Computed values

r²SCAN run on Rh3ZnIn3 (space group R-3m) finished: principal component of the electric field gradient at the indium site = 16.0 ×10²¹ V/m², η_Q(In) = 0.04, absolute value of eQV_zz/h at the indium nucleus = 299 MHz, highest pure quadrupole resonance frequency of indium = 49.9 MHz
r²SCAN+rVV10 run on hexagonal Ta2Te3Se (space group No. 187) finished: principal component of the electric field gradient at the selenium site = -8.62 ×10²¹ V/m², η_Q(Se) = 0.00
r²SCAN run on orthorhombic Ac2PtO4 (space group No. 64) finished: principal component of the electric field gradient at the actinium site = 22.4 ×10²¹ V/m², η_Q(Ac) = 0.21
r²SCAN+rVV10 run on Li2SrSiTe4 (space group I-42m) finished: principal component of the electric field gradient at the lithium site = 0.149 ×10²¹ V/m², η_Q(Li) = 0.00, absolute value of eQV_zz/h at the lithium nucleus = 0.144 MHz, highest pure quadrupole resonance frequency of lithium = 0.072 MHz, principal component of the electric field gradient at the strontium site = -1.03 ×10²¹ V/m², η_Q(Sr) = 0.00